{"compound": "TaO(AsO₄)", "space_group": "Pnma, orthorhombic", "method": "HSE06 hybrid DFT", "volume [Å³/atom]": 15.8}
{"compound": "Cu₅V₂O₁₀", "space_group": "P1̄, triclinic", "method": "r2SCAN+U", "bulk modulus [GPa]": 84}
{"compound": "BaTiN2", "space_group": "P4/nmm", "system": "electrons", "method": "r2SCAN + SOC", "remark": "The undoped crystal's own electrons and holes change the coefficient by 10 μV/K or more up to 10¹⁸ per cm³ at 900 K, and the second set's often at heavier doping and lower temperature too. Those values hang on the gap, and on giving electrons and holes the same relaxation time. r2SCAN usually makes a gap too narrow. HSE06 gives these bands a gap of 1.74 eV", "highest power factor over relaxation time (300 K) [×10¹⁰ W/(m K² s)]": 6.9, "highest power factor over relaxation time (600 K) [×10¹⁰ W/(m K² s)]": 13, "highest power factor over relaxation time (900 K) [×10¹⁰ W/(m K² s)]": 18}
{"compound": "SrZrO3", "space_group": "Pnma", "system": "interstitial H, in the growth that favours it most", "method": "r2SCAN with HSE06 band edges", "formation energy with Fermi level in mid gap [eV]": 0.81}
{"compound": "FeAuF₆", "space_group": "R3̄, rhombohedral", "method": "r2SCAN+U", "shear modulus [GPa]": 22.9, "Young's modulus [GPa]": 52.6, "Poisson ratio": 0.15, "density [g/cm³]": 5.66, "hydrostatic bulk modulus [GPa]": 20.8, "universal anisotropy index": 5.6}
{"compound": "melt-quenched amorphous Ta₀.₇₆Zr₀.₂₄O₂.₃₈", "method": "r2SCAN+rVV10", "remark": "a learned potential made the glass", "density [g/cm³]": 7.044, "Young's modulus [GPa]": 90.410, "mean coordination of the cations": 5.770, "mean bond length [Å]": 2.001, "formation energy [eV/atom]": -3.144}
{"compound": "RaHfAs₂", "space_group": "R3̄m, rhombohedral", "method": "r2SCAN+rVV10", "permittivity at 633 nm (ε1)": 4.6, "permittivity at 633 nm (ε2)": 13}
{"compound": "KInO2", "space_group": "R-3m", "system": "(10-14) surface", "method": "the study of adsorption in HSE06+D4 (starting from r2SCAN's structures)", "adsorption energy of H2O by HSE06+D4 [eV]": -0.92}